Crystal & Symmetry & Case & Functional & Remark & Result & expt. \\
\hline
Ba-Ni-Cu-In compound Ba$_2$NiCuIn$_6$ & R-3m & - & r²SCAN & - & electronic DOS at the Fermi energy 0.38 per eV per atom & - \\
lithium beryllium fluoride LiBeF$_3$ & C2/c & - & r2SCAN+SOC & - & valence-band spin-splitting energy 0.00 meV; VB spin-splitting coefficient α 0.00 eV Å; spin-orbit-induced spin splitting in the conduction band 0.00 meV; coefficient α of the linear-in-k spin splitting in the conduction band 0.00 eV Å & - \\
Y2ScP3 & I4/mmm & - & r²SCAN & - & 4d orbital population per Y atom (occupied states) 2.0; 3d orbital population per Sc atom (occupied states) 1.7; 3p orbital population per P atom (occupied states) 4.0; band center ε_3p − E$_F$ of occupied P states -2.29 eV & - \\
SiC(110) (F-43m) covered by Rh(110) & - & - & r2SCAN+rVV10 & - & closest atomic contact across the interface 2.06 Å; potential step due to the interface dipole -0.859 eV & - \\
tantalum aluminum carbide Ta$_3$Al$_2$C & P4$_1$32 & Al 2p3/2 core electrons & HSE06 & - & Fermi-level-referenced binding energy (BE) 72.62 eV & - \\
CuP$_2$Se & Pbca & - & r2SCAN+rVV10 & - & distance to the convex hull 0.0 meV per atom; cohesive energy 3.65 eV/atom; density 4.49 g/cm³ & - \\
Nb2V3Mo3 & Immm & - & r²SCAN & - & bare Drude plasma energy 6.45 eV; lowest principal unscreened plasma frequency 5.21 eV; lowest plasmon excitation energy 11.25 eV; plasmonic figure of merit −ε′/ε″ at 633 nm 0.17; solar-weighted absorptance of an optically thick sample 32 %; fraction of daylight transmitted by a 10-nm-thick film 15 % & - \\
K-Au-Bi compound K$_3$Au$_3$Bi$_2$ & R-3m & - & r2SCAN+rVV10 & - & distance to the convex hull 0.0 meV per atom; cohesive energy 2.82 eV/atom; density 7.78 g/cm³; spin-orbit-corrected formation energy per atom -0.379 eV/atom & - \\
vertical SnS$_2$/In2Se3-tet heterostructure of monolayers & - & - & r2SCAN+rVV10 with HSE06 band edges & - & conduction band offset (SnS$_2$ relative to In$_2$Se$_3$-tet) -0.906 eV & - \\
Sr-Zn-In compound Sr$_2$ZnIn$_3$ & Cm & - & r²SCAN & - & elastic modulus c$_{44}$ 32.5 GPa; elastic modulus c$_{55}$ 24.8 GPa; elastic modulus c$_{66}$ 32.4 GPa; elastic modulus c$_{15}$ 0.6 GPa; elastic modulus c$_{25}$ 5.5 GPa; elastic modulus c$_{35}$ -1.6 GPa & - \\
amorphous Hf54Zr46 oxide & - & - & r2SCAN with HSE06's shift & a learned potential made the glass & computed E$_g$ (Tauc) 5.234 eV; index of refraction (n) for 633 nm light 2.127 & - \\
bismuth iron oxide Bi$_2$FeO$_6$ & C2/c & - & r²SCAN & - & rigidity modulus 30 GPa; Young's modulus 79 GPa & - \\
Ag-Au-In compound AgAu$_2$In$_2$ & P4/mbm & - & r²SCAN & - & average Bader volume of Ag 20.7 Å³; average Bader volume of Au 22.8 Å³; average Bader volume of In 18.5 Å³ & - \\
Ag-Ni compound Ag$_8$Ni & I4/mmm & +3% biaxial strain in the (001) plane, other dimensions held & HSE12 & - & strain energy E$_s$ 16.37 meV per atom; ⟨σ$_∥$⟩ (tension positive) 4.744 GPa & - \\
PtHg2 & P4/mmm & - & BEEF-vdW & - & a-axis length 4.893 Å; c lattice constant 3.021 Å & a = 4.68, c = 2.91 Å \\
rubidium strontium copper chloride RbSr$_3$Cu$_4$Cl$_{12}$ & R32 & - & r2SCAN+U+rVV10 & - & plasma energy ħω_p 0.26 eV; r.m.s. Fermi speed 0.30 ×10⁵ m/s; ρ$_{0λ}$ product 250 ×10⁻¹⁶ Ω m²; lowest plasma frequency ω$_p$ 0.16 eV; ħω_p (max) 0.29 eV; electrical resistivity times electron mean free path (ρ·λ) for transport along the best axis 200 ×10⁻¹⁶ Ω m² & - \\
Ti$_4$BC & Imma & at 4 GPa & r²SCAN & - & volume per atom 13.6 Å^3/atom & - \\
Y$_2$O$_2$S & P6$_3$/mmc & - & r²SCAN & - & volume per atom 16.5 Å^3/atom & - \\
strontium calcium selenide SrCa$_3$Se$_4$ & Cmmm & at 300 K & r2SCAN+rVV10 & - & force from third-order IFCs as % of that from second-order IFCs at classical thermal displacements 18; four-phonon scattering as a percentage of all scattering of heat-carrying phonons 10; percentage of lattice thermal conductivity from wave-like tunnelling 2 & - \\
La$_4$Cu$_8$As$_5$P & C2 & - & PBEsol & - & DOS within ~0.4 eV of E$_F$ 0.476 states/eV per atom; excess enthalpy over a mechanical mixture of I-4m2 La$_2$Cu$_4$P$_3$ and I-4m2 La$_2$Cu$_4$As$_3$ 6.587 meV per atom & - \\
strontium aluminum oxide Sr$_3$Al$_2$O$_6$ & I4/mmm & +2.4% biaxial strain in the (100) plane & LAK & - & direction-averaged hole mass m$_h$ (harmonic mean) 1.129 m_e & - \\
Co-Ni-Cu compound CoNi$_4$Cu$_5$ & C2/m & (110) slab, 10.1 Å film & EAM (force field) & - & surface energy per unit area 1.86 J m-2 & - \\
lithium zinc fluoride Li$_4$Zn$_2$F$_9$ & P-3c1 & - & r²SCAN & - & μ$_{0M}$ 0.079 T; DOS spin polarization at E$_F$ -100 % & - \\
LuICl$_2$ & C2/m & - & r2SCAN+rVV10 & - & mean atoms-in-molecules (AIM) charge on Lu 2.07 e; mean atoms-in-molecules (AIM) charge on I -0.62 e; mean atoms-in-molecules (AIM) charge on Cl -0.72 e & - \\